First-principles data

BiSbSe₃ (Pnma) by HSE06+D3 => total magnetic moment 0.00 μB per formula unit
ThTeS (Pnma) by DFT (r2SCAN) => total magnetic moment 0.00 μB per formula unit
Ti₃Co₄ (I4/mmm) by LDA (VWN) (remark: another spin order may be lower) => total magnetic moment 4.87 μB per formula unit
Ag₂HfO₃ (P6₃22) by DFT (r2SCAN) => total magnetic moment 0.00 μB per formula unit
InRhF₆ (R-3) by DFT (r2SCAN) => total magnetic moment 0.00 μB per formula unit
sodium tetrafluoroantimonate(III) (P2/c) by DFT (r2SCAN) => total magnetic moment 0.00 μB per formula unit
rhombohedral chromic bromide by DFT (LDA) => total magnetic moment 3.0 μB per formula unit
Ag₈Hf₄(AsO₄)(PO₄)₇ (P1) by r²SCANh => total magnetic moment 0.00 μB per formula unit